Computed values

monoclinic Mg3Mn4S8 (C2/m)
functional: r²SCAN
remark: has imaginary modes; without LO-TO splitting
highest phonon wavenumber at q = 0 (without LO–TO splitting): 332 1/cm

pyrite-type ruthenium oxide
functional: r²SCAN
remark: without LO-TO splitting
highest phonon wavenumber at q = 0 (without LO–TO splitting): 620 1/cm
measured: RuO2 (rutile, P42/mnm): highest zone-centre phonon = 716 cm⁻¹ (single crystal, B2g, highest of Raman-active modes only, Raman scattering)

rhombohedral Al7P2AsSb4 (R3m)
functional: PET-MAD-S 1.6 (machine-learned potential)
remark: without LO-TO splitting
highest phonon wavenumber at q = 0 (without LO–TO splitting): 433 1/cm

monoclinic CaTiAs2O8 (C2/m)
functional: MACE-MPA-0 (machine-learned potential)
remark: without LO-TO splitting
highest phonon wavenumber at q = 0 (without LO–TO splitting): 892 1/cm

monoclinic Sc5YN6 (P2/m)
functional: r²SCAN
remark: without LO-TO splitting
highest phonon wavenumber at q = 0 (without LO–TO splitting): 664 1/cm

Pb5SnSe6 (P-3m1)
functional: GGA-PBEsol
remark: without LO-TO splitting
highest phonon wavenumber at q = 0 (without LO–TO splitting): 152 1/cm

LiMn2IO6 (R3)
functional: HSE
remark: without LO-TO splitting
highest phonon wavenumber at q = 0 (without LO–TO splitting): 743 1/cm

cubic LiNbOsGe (F-43m)
functional: r²SCAN
remark: without LO-TO splitting
highest phonon wavenumber at q = 0 (without LO–TO splitting): 422 1/cm